Calculated properties

Task: estimate the r2SCAN+rVV10 result for a-Si₀.₆₅Al₀.₁₈Ti₀.₁₁Zr₀.₀₆O₁.₉₁ (remark: a learned potential made the glass; this method failed its lab check; its conductivities tend to be low).
Answer: AF thermal conductivity at 300 K 0.868 W m⁻¹ K⁻¹ and thermal diffusivity (300 K) 0.469 mm²/s

Task: estimate the r2SCAN result for Cu₃Au₁₂Al [P4/mmm].
Answer: 3d-projected electron count per Cu site in the occupied bands 9.8, band center ε_3d − EF of occupied Cu states -2.29 eV, 5d-projected electron count per Au site in the occupied bands 9.7, band center ε_5d − EF of occupied Au states -4.77 eV, 3p-projected electron count per Al site in the occupied bands 2.5 and band center ε_3p − EF of occupied Al states -4.69 eV

Task: estimate the r2SCAN+rVV10 shifted to the HSE06 gap result for C₁₆H₁₄NPS₂ [Pc].
Answer: index of refraction along b at a wavelength of 589 nm 1.88, index of refraction at 589 nm along a principal axis tilted 27° from a 1.91 and n at 589 nm along the indicatrix axis 43° from the crystallographic c axis 2.11

Task: estimate the r2SCAN result for BaZnIn₃ [I4mm].
Answer: maximum ρλ over the transport axes 24.7 ×10⁻¹⁶ Ω m²